Computed values

[r²SCAN+rVV10] Pu2AsCl2 in P-3m1: volume = 27.2 Å³/atom
[r²SCAN shifted to the HSE06 gap] Na3Sc3GeO8 in R-3m: refractive index at 589 nm (across c) = 1.89, refractive index at 589 nm (along c) = 1.75
[r²SCAN+U] BiNiV2O8 in P-3m1: energy above hull = 142 meV/atom, density = 4.99 g/cm³, formation energy with spin-orbit coupling = -1.749 eV/atom
[HSE06] Ge7C in Pm: calculated band gap = 0.00 eV
[r2SCAN] AlCdPt2In2 in P-4m2: density of states within about 0.2 eV of the Fermi level = 0.352 states/eV per atom
[r²SCAN+U] InMoO4 in Cmmm, at 300 kelvin: median speed (heat carriers along the worst direction) = 2.7 km/s, median lifetime (heat carriers along the worst direction) = 6.5 ps
[r2SCAN] LaCo2AsN in Cmcm: volume = 14.6 Å³/atom
[r2SCAN] B2 RuGa, +1.5% biaxial strain parallel to (001), zero out-of-plane strain: calculated band gap = 0.00 eV
[PBEsol] Ca2ScSbO6 in P21/c, temperature: 300: lattice thermal conductivity along c at 300 K by the Boltzmann equation in PBEsol = 6.20 W/(m K)
[HSE06] Tl3InAt4 in I4/mmm: calculated least direct gap = 1.38 eV, calculated band gap with spin-orbit coupling = 0.84 eV, calculated least direct gap with spin-orbit coupling = 0.84 eV
[r2SCAN] AcRh2O6 in P-31m: electron density of states mass = 10 m_e, effective density of conduction states at 300 K = 8e+20 per cm³, distance to the next conduction band of its spin = 0.15 eV, hole mass = 1.7 m_e, hole density of states mass = 5.8 m_e, effective density of valence states at 300 K = 3.5e+20 per cm³
[r²SCAN+rVV10] HoYAg2Te4 in Cmm2 (remark: 4f levels left out): energy above hull = 1 meV/atom, density = 7.00 g/cm³, formation energy with spin-orbit coupling = -1.063 eV/atom
[r2SCAN] TiMn3Ga2C2 in P3m1: states at the Fermi level = 0.34 per eV per atom
[r2SCAN] CeIrAl in Pnma: states at the Fermi level per eV per atom of its element (Ce 5d) = 0.31, states at the Fermi level per eV per atom of its element (Ce 4f) = 2.04, states at the Fermi level per eV per atom of its element (Ir 5d) = 0.15, states at the Fermi level per eV per atom of its element (Al 3p) = 0.26
[r²SCAN+U] Bi2NiGaO6 in R3: energy above hull = 91 meV/atom, density = 8.73 g/cm³, formation energy with spin-orbit coupling = -1.329 eV/atom
[r2SCAN] Cs2SrV4O12 in P4/mmm: highest polar longitudinal frequency = 1025 cm-1
[r²SCAN+DMFT at 600 K with a fixed double counting] Ti5Sb in Cmmm: magnetic ions' share of the states at the poorer edge of the gap by DMFT, taken as 0 if there is no gap or a wide band sets it = 0.00 %
[r²SCAN+rVV10] Sr6Mg2Sb2Te5 in R-3m, (10-17) surface plane: surface energy = 0.52 J/m2
[r2SCAN] AuCr2S4 in Fd-3m: interband ε2 (3 eV) = 8.4, interband ε2 (5 eV) = 4.8
[PBE0+SOC] Sc2Se3 (scandium(III) selenide) in Pnma, (001) biaxial strain, ε = +3%: volume = 21.8 Å³/atom
[r2SCAN] Cu12Fe17RuO40 in P-1: shear modulus = 61 GPa, Young's modulus = 163 GPa
[r2SCAN] AgMnCrS4 in Imma (remark: may be too low, without LO-TO splitting): highest phonon frequency = 382 cm-1
[r2SCAN] Cu8As in I4/mmm: field gradient Vzz (As) = -4.75 ×10²¹ V/m², field gradient's asymmetry (As) = 0.00, quadrupole coupling size (As) = 35.7 MHz, highest NQR line (As) = 17.8 MHz
[PBEsol] Sr2PdPtP2 in Pc: volume = 21.0 Å³/atom
[r2SCAN] BaPt2In2 in P4/nmm: unscreened plasma energy of free electrons = 4.44 eV, least unscreened plasma energy over polarisations = 2.90 eV, lowest plasmon = 10.69 eV, plasmonic quality −ε1/ε2 at 633 nm = 0.72, sunlight absorbed by an opaque piece = 37 %, daylight through a 10 nm film = 38 %
[r2SCAN] La2Pd4Pt2Si in I4/mmm: states at Fermi level with spin-orbit coupling = 0.40 per eV per atom
[r2SCAN] Nb3MnGa2C2 in P3m1: unscreened plasma energy of free electrons = 3.35 eV, least unscreened plasma energy over polarisations = 2.02 eV, lowest plasmon = 19.70 eV, sunlight absorbed by an opaque piece = 46 %, daylight through a 10 nm film = 23 %, width of hyperbolic range = 0.00 eV
[PBEsol] Zn3TeS2 in I212121: mean electron effective mass = 0.12 m_e
[r2SCAN] Rh3Pt6ZnCd2 in C2/m: density of states within about 0.4 eV of the Fermi level = 0.770 states/eV per atom, highest zone-centre vibration of the computed cell = 215.6 cm⁻¹, energy of mixing from RhPt2Zn and RhPt2Cd in the Cmmm structure = 6.207 meV/atom
[r2SCAN] CaY4Pt5 in P4/mmm: nearest neighbours (Y–Pt) = 2.93 Å, nearest neighbours (Ca–Pt) = 3.11 Å
[r2SCAN] Fr3Pb2F7 in I4/mmm: distance to the next valence band = 0.50 eV
[SG4] Mg2LaSi2 in I4/mmm, As-on-Si substitution (As_Si), 6.25% As-doped: density of states within about 0.4 eV of the Fermi level = 0.419 states/eV per atom